{"compound": "C15H17ClO", "space_group": "P21", "method": "r2SCAN+rVV10", "distance to the convex hull [meV atom⁻¹]": 156, "crystal binding energy relative to isolated atoms [eV atom⁻¹]": 4.81, "crystallographic density Dx [g/cm3]": 1.34}
{"compound": "BiMn(AsO4)2", "space_group": "I-4m2", "method": "r2SCAN+U", "dNN(As–O) [Å]": 1.69, "dNN(Mn–O) [Å]": 2.24, "dNN(Bi–O) [Å]": 2.28}